According to r2SCAN+rVV10, amorphous AlHfOxNy (Al:Hf = 82:18, O:N = 52:48) (remark: a learned potential made the glass) has a vibrational entropy at 300 K of 1.71 k_B per atom and an E_ZPE of 87.8 meV per atom.

At the r2SCAN+rVV10 level, amorphous Sb28Ge24Se25Te23 (remark: a learned potential made the glass) shows a vibrational entropy at 300 K of 5.42 k_B per atom and an E_ZPE of 21.7 meV per atom.

At the r2SCAN+rVV10 level, amorphous Hf₀.₆₇Zr₀.₂Si₀.₁₃O₂ (remark: a learned potential made the glass) shows a vibrational entropy at 300 K of 2.30 k_B per atom and an E_ZPE of 72.5 meV per atom.

At the r2SCAN+rVV10 level, amorphous Ti₀.₆₂Ta₀.₂₃Sc₀.₁Zr₀.₀₅O₂.₀₆₅ (remark: a learned potential made the glass) shows a vibrational entropy at 300 K of 2.15 k_B per atom and an E_ZPE of 73.6 meV per atom.

At the r2SCAN+rVV10 level, amorphous Ge₀.₁₅Te₀.₁₅S₀.₇ (remark: a learned potential made the glass) shows a vibrational entropy at 300 K of 4.14 k_B per atom and an E_ZPE of 38.6 meV per atom.

According to r2SCAN+rVV10, amorphous Hf₀.₇₂W₀.₂₈O₂.₂₈ (remark: a learned potential made the glass) has a vibrational entropy at 300 K of 2.48 k_B per atom and an E_ZPE of 70.4 meV per atom.

According to r2SCAN+rVV10, amorphous As39Se52Te9 (remark: a learned potential made the glass) has a vibrational entropy at 300 K of 5.15 k_B per atom and an E_ZPE of 25.1 meV per atom.

According to r2SCAN+rVV10, amorphous Sn53Si27Ga20 oxide (remark: a learned potential made the glass) has a vibrational entropy at 300 K of 2.16 k_B per atom and an E_ZPE of 79.0 meV per atom.

According to r2SCAN+rVV10, amorphous Zn₀.₆₆In₀.₂₉Si₀.₀₅O₁.₁₉₅ (remark: a learned potential made the glass) has a vibrational entropy at 300 K of 2.77 k_B per atom and an E_ZPE of 60.7 meV per atom.

According to r2SCAN+rVV10, amorphous Hf₀.₅₉Si₀.₃Al₀.₁₁O₁.₉₄₅ (remark: a learned potential made the glass) has a vibrational entropy at 300 K of 2.16 k_B per atom and an E_ZPE of 80.8 meV per atom.

According to r2SCAN+rVV10, amorphous Al₀.₇₆Hf₀.₁₅Si₀.₀₉O₁.₆₂ (remark: a learned potential made the glass) has a vibrational entropy at 300 K of 1.71 k_B per atom and an E_ZPE of 88.6 meV per atom.

At the r2SCAN+rVV10 level, amorphous Hf76La19Si5 oxide (remark: a learned potential made the glass) shows a vibrational entropy at 300 K of 2.53 k_B per atom and an E_ZPE of 66.5 meV per atom.